Formula & Symmetry & System & Theory & Remark & Result & measured \\
\hline
H2InF5 & P1 & - & LDA & doubtful: it includes the strain energy of another functional's geometry & energy of formation -2.21 eV/atom & - \\
BaCaIn2Al2Te8 & P422 & - & PET-MAD-S 1.6 (machine-learned potential) & - & volume 35.8 Å³/atom & - \\
Zr3Ru3Ge2B & P-62m & - & r2SCAN & - & electrons per atom (filled shells, Ge 4p) 3.0; band centre from the Fermi level (filled shells, Ge 4p) -3.54 eV; electrons per atom (filled shells, B 2p) 2.5; band centre from the Fermi level (filled shells, B 2p) -4.04 eV & - \\
ZrRh4Zn2Sn & P4/mmm & - & r2SCAN & - & mean Bader charge (Zr) 1.73 e; mean Bader charge (Rh) -0.79 e; mean Bader charge (Zn) 0.36 e; mean Bader charge (Sn) 0.73 e & - \\
BaMo(AsO4)2 & P-3 & - & r2SCAN+U & - & hole mass (in the ab plane) 6.6 m_e; hole mass (along c) 41 m_e & - \\
Rb4MgBr6 & R-3c & - & r2SCAN+rVV10 & - & bulk modulus 17 GPa & - \\
B2 ScAl & Pm-3m & - & r2SCAN & - & elastic constant (C11) 100 GPa; elastic constant (C12) 72.9 GPa; elastic constant (C44) 100 GPa & - \\
NaCl-type CsF & - & - & vdW-DF2 & - & elastic constant C33 49.3 GPa; elastic constant C44 7.2 GPa; elastic constant C66 7.2 GPa & C44 7.03 GPa (NaCl structure, single crystal, 298 K, adiabatic, ultrasonic) \\
MgHg2S3 & Cc & +2.4% [010] uniaxial strain & CAM-B3LYP & - & computed band gap 4.12 eV & - \\
α-Li5AlO4 & - & F incorporated on the O sublattice (F_O), Wyckoff position 8c at (0.23, 0.24, 0.75) & r2SCAN with HSE06 band edges & - & transition level above valence band (+1/0) 5.64 eV; transition level below conduction band (+1/0) 0.98 eV; transition level above valence band (0/-1) 5.69 eV; transition level below conduction band (0/-1) 0.94 eV & - \\
PbIBr & Pnma & Tl on Pb's site, in the growth that favours it most & r2SCAN+rVV10 with HSE06 band edges & - & formation energy with Fermi level at valence band top (charge +1) 1.31 eV; formation energy with Fermi level at valence band top (charge 0) 1.76 eV; formation energy with Fermi level at valence band top (charge -1) 2.30 eV & - \\
Ag2ZnGeS4 & Pmn21 & - & HSE06 & - & computed least direct gap 1.90 eV; computed band gap with spin-orbit coupling 1.90 eV & Ag2ZnGeS4 (tetragonal, I-42m): band gap 2.5 eV \\